1. cubic CeO$_{2}$(111)/wurtzite-stannite Cu$_{2}$MgSiSe$_{4}$(010) interface: r²SCAN+rVV10 with HSE06 band edges ΔE$_{v}$ (CeO$_{2}$ relative to Cu$_{2}$MgSiSe$_{4}$) -1.93 eV, ΔE$_{c}$ (CeO$_{2}$ relative to Cu$_{2}$MgSiSe$_{4}$) -0.57 eV
2. P4/nmm AgLaOS(102) on F-43m InP(110): r²SCAN+rVV10 with HSE06 band edges ΔE$_{v}$ (AgLaOS relative to InP) -0.609 eV, ΔE$_{c}$ (AgLaOS relative to InP) 0.403 eV
3. rock-salt LiI(110)/rhombohedral Al$_{2}$O$_{3}$(0001) interface, lattice match 2: r²SCAN+rVV10 with HSE06 band edges ΔE$_{v}$ (LiI relative to Al$_{2}$O$_{3}$) 2.53 eV, ΔE$_{c}$ (LiI relative to Al$_{2}$O$_{3}$) -0.706 eV
4. cuprite Cu$_{2}$O(111)/orthorhombic AlGaN$_{2}$(110) [wurtzite (10-10)] interface, lattice match 2: r²SCAN+rVV10 with HSE06 band edges ΔE$_{v}$ (Cu$_{2}$O relative to AlGaN$_{2}$) 1.26 eV, ΔE$_{c}$ (Cu$_{2}$O relative to AlGaN$_{2}$) -1.18 eV
5. P-3m1 La2O3(0001) on Pm-3m LaAlO3(110): r²SCAN+rVV10 with HSE06 band edges ΔE$_{v}$ (La$_{2}$O$_{3}$ relative to LaAlO$_{3}$) 0.296 eV, ΔE$_{c}$ (La$_{2}$O$_{3}$ relative to LaAlO$_{3}$) 0.701 eV
6. R-3m LiCoO2(0001) on Fm-3m CaO(100): r²SCAN+rVV10 with HSE06 band edges ΔE$_{v}$ (LiCoO$_{2}$ relative to CaO) -0.0290 eV, ΔE$_{c}$ (LiCoO$_{2}$ relative to CaO) -1.09 eV
7. cubic CdSe(110)/cubic CsBr(110) interface: r²SCAN+rVV10 with HSE06 band edges ΔE$_{v}$ (CdSe relative to CsBr) 1.84 eV, ΔE$_{c}$ (CdSe relative to CsBr) -2.33 eV
8. P-3c1 Mg4Nb2O9(0001) on P-3m1 CaMg2N2(0001): r²SCAN+rVV10 with HSE06 band edges ΔE$_{v}$ (Mg$_{4}$Nb$_{2}$O$_{9}$ relative to CaMg$_{2}$N$_{2}$) -3.83 eV, ΔE$_{c}$ (Mg$_{4}$Nb$_{2}$O$_{9}$ relative to CaMg$_{2}$N$_{2}$) -1.89 eV
9. cubic ScPtSb(100)/rhombohedral AgInO$_{2}$(01$\bar{1}$2) interface: r²SCAN+rVV10 with HSE06 band edges ΔE$_{v}$ (ScPtSb relative to AgInO$_{2}$) 1.87 eV, ΔE$_{c}$ (ScPtSb relative to AgInO$_{2}$) 1.03 eV
10. rhombohedral SnSb$_{2}$Te$_{4}$(0001)/cubic Si(100) interface, lattice match 4: r²SCAN+rVV10 with HSE06 band edges ΔE$_{v}$ (SnSb$_{2}$Te$_{4}$ relative to Si) 0.665 eV, ΔE$_{c}$ (SnSb$_{2}$Te$_{4}$ relative to Si) -0.232 eV
11. R-3m RbLuSe2(10-14) on Pm-3m CsAu(110): r²SCAN+rVV10 with HSE06 band edges ΔE$_{v}$ (RbLuSe$_{2}$ relative to CsAu) -0.64 eV, ΔE$_{c}$ (RbLuSe$_{2}$ relative to CsAu) 0.95 eV
12. rhombohedral Al$_{2}$O$_{3}$(0001)/orthorhombic RuGa$_{2}$(001) interface: r²SCAN+rVV10 with HSE06 band edges ΔE$_{v}$ (Al$_{2}$O$_{3}$ relative to RuGa$_{2}$) -4.01 eV, ΔE$_{c}$ (Al$_{2}$O$_{3}$ relative to RuGa$_{2}$) 3.60 eV
13. cubic CdS(100)/tetragonal AlGaAs$_{2}$(001) [zincblende (100)] interface, lattice match 4: r²SCAN+rVV10 (remark: not checked against measurements) ΔE$_{v}$ (CdS relative to AlGaAs$_{2}$) -0.94 eV, ΔE$_{c}$ (CdS relative to AlGaAs$_{2}$) -0.80 eV
14. monoclinic LaTaO$_{4}$(100)/rock-salt KH(110) interface: r²SCAN+rVV10 with HSE06 band edges ΔE$_{v}$ (LaTaO$_{4}$ relative to KH) -2.11 eV, ΔE$_{c}$ (LaTaO$_{4}$ relative to KH) -1.61 eV
15. orthorhombic KCuO$_{2}$(110)/orthorhombic ZnGeN$_{2}$(100) interface: r²SCAN+rVV10 with HSE06 band edges ΔE$_{v}$ (KCuO$_{2}$ relative to ZnGeN$_{2}$) -1.65 eV, ΔE$_{c}$ (KCuO$_{2}$ relative to ZnGeN$_{2}$) -1.97 eV
16. chalcopyrite MgGeP$_{2}$(101)/tetragonal AgAlSe$_{2}$(101) interface, lattice match 3: r²SCAN+rVV10 (remark: this method missed its lab check) ΔE$_{v}$ (MgGeP$_{2}$ relative to AgAlSe$_{2}$) 0.18 eV, ΔE$_{c}$ (MgGeP$_{2}$ relative to AgAlSe$_{2}$) 0.09 eV